{"formula": "FeZnGe", "sg": "Pmmm, #47", "xc": "r²SCAN", "distance to the convex hull [meV atom⁻¹]": 102, "E_coh [eV/atom]": 3.27, "electronic DOS g(E_F) [per eV per atom]": 0.35, "unenhanced Sommerfeld coefficient γ [mJ/(mol K²)]": 2.49, "volumetric mass density [g cm⁻³]": 6.92}
{"formula": "Mg2In", "sg": "P-1, #2", "xc": "r²SCAN", "distance to the convex hull [meV atom⁻¹]": 20, "E_coh [eV/atom]": 2.05, "electronic DOS g(E_F) [per eV per atom]": 0.38, "unenhanced Sommerfeld coefficient γ [mJ/(mol K²)]": 2.67, "volumetric mass density [g cm⁻³]": 4.03}